First-principles data

compound & symmetry & functional & remark & result \\
\hline
NbReSi & #189 & r2SCAN & - & magnetic moment per formula unit 0.00 μB \\
CaAu10Zn2 & #69 & r2SCAN & - & magnetic moment per formula unit 0.00 μB \\
CrS2 & #12 & r2SCAN+rVV10 & - & total spin moment 0.00 μB per formula unit \\
RbCoPuCl6 & C2 & r2SCAN+U+rVV10 & - & net moment m per formula unit 2.00 Bohr magnetons \\
ZnNi2WO6 & #146 & r2SCAN & - & net moment m per formula unit 0.00 Bohr magnetons \\
PON & #17 & r2SCAN & - & magnetic moment 0.00 μB per formula unit \\
Sc2O & #164 & r2SCAN+rVV10 & - & total magnetic moment 0.00 μB/formula unit \\
LiAl2 & #139 & PBEsol & - & net magnetic moment 0.00 μB/formula unit \\
NiFe2CrO6 & R3 & r2SCAN & - & net moment per formula unit 0.00 μB \\
MnNi2Zn2 & R-3m & r2SCAN & - & net magnetic moment 4.53 μB/formula unit \\
Hf7TiTa4Fe4 & #12 & r2SCAN & another spin order may be lower & magnetic moment 3.57 μB/formula unit \\
RbOsF6 & R-3m & HSE06 & other calculations of this phase find no net moment & magnetic moment per formula unit 3.00 μB \\
HfMn5O6 & #174 & SOGGA11 & not the ground state & net moment 23.08 μB/formula unit \\
GaAsO4 & I-4 & r2SCAN & - & net magnetic moment 0.00 μB per formula unit \\
spinel MgTi2S4 & - & r2SCAN & - & total magnetic moment per formula unit 2.00 μB \\
RbZnVO4 & #14 & r2SCAN & - & magnetic moment 0.00 μB per formula unit \\
LuMnAl & #91 & r2SCAN & - & magnetic moment 0.00 μB/formula unit \\
Sr3Fe2PbO9 & #164 & HSE06 & another spin order may be lower & net magnetisation 8.00 μB per formula unit \\
CoPt5 & #65 & r2SCAN & - & total spin moment 3.61 μB per formula unit \\
CaAg2Al3 & #191 & PBEsol & - & magnetic moment per formula unit 0.00 μB \\
LiEuO2 & #62 & PBEsol & - & net magnetic moment 6.0 μB per formula unit \\
TiV3O8 & #65 & PBE & another spin order may be lower & net moment per formula unit 3.00 μB \\
ZnMnO3 & I4/mcm & PBE & - & magnetic moment per formula unit 0.00 μB \\
Ag4In4(TeO4)(SeO4)7 & Cm & r2SCANh & - & total magnetic moment per formula unit 0.00 μB \\